Simulation summary

At the r²SCAN+rVV10 level, LiIn5Te8 in P-42m shows a net moment per formula unit of 0.00 μB. At the PBEsol level, KCrVO6 in #2 shows a net moment per formula unit of 0.00 μB. At the HSE06 level, gamma′-Ni3Al in #221 shows a net moment per formula unit of 1.21 μB. According to r2SCAN, LiFe3C in Pm-3m has a net moment per formula unit of 7.82 μB. At the r2SCAN level, YCd2Sn in #123 shows a net moment per formula unit of 0.00 μB. According to PBEsol, NiPt in #164 (remark: other calculations of this phase find no net moment) has a net moment per formula unit of 1.01 μB. According to r²SCAN+U, Ru6W4O27 in #12 (remark: the magnetic order is undecided) has a net moment per formula unit of 2.56 μB. At the r²SCAN0 level, NaSrAs3O9·3H2O in #2 shows a net moment per formula unit of 0.00 μB. According to PBEsol, Au2CdSn7 in #160 has a net moment per formula unit of 0.00 μB. At the PBEsol level, MnAgF6 in #148 (remark: another spin order may be lower) shows a net moment per formula unit of 2.0 μB. According to r2SCAN, Hf3In2N2 in #164 has a net moment per formula unit of 0.00 μB. According to r2SCAN, Gd3ZrAs4 in #221 has a net moment per formula unit of 0.00 μB.